Calculated properties

At the r2SCAN+U level, divanadium trioxide (C2/c) shows a crystallographic density D$_{x}$ of 4.91 g cm⁻³ and a signed distance to the hull of all other phases (positive above) of -47 meV atom⁻¹. Measurements on V2O3 (R-3c) find a density of 4.87 g/cm³ (293 K).
At the r2SCAN meta-GGA level, CaCuSeF (P4/nmm) shows a crystallographic density D$_{x}$ of 5.13 g cm⁻³, a signed distance to the hull of all other phases (positive above) of 11 meV atom⁻¹ and a cohesive energy (E$_{coh}$) of 4.57 eV/atom.